{"formula": "Co2RuIr9", "sg": "P4/mmm, No. 123", "xc": "r2SCAN meta-GGA", "magnetic moment [Bohr magnetons per atom]": 0.00}
{"formula": "W6NiGa", "sg": "Pm-3, No. 200", "xc": "r²SCAN+rVV10", "mean atomic volume [Å³ per atom]": 14.9}
{"formula": "RbTlZn2P2", "sg": "P-3m1", "xc": "r2SCAN meta-GGA", "arithmetic mean of the Voigt and Reuss shear moduli [GPa]": 28.35, "VRH Young's modulus [GPa]": 70.12, "elastic stiffness c11 [GPa]": 117.8, "elastic stiffness c12 [GPa]": 37.82, "elastic stiffness c13 [GPa]": 15.86}
{"formula": "Co2IrGa3", "sg": "P4/mmm, No. 123", "xc": "r2SCAN meta-GGA", "nearest-neighbour bond length d(Co–Ga) [Å]": 2.48, "nearest-neighbour bond length d(Ir–Ga) [Å]": 2.61}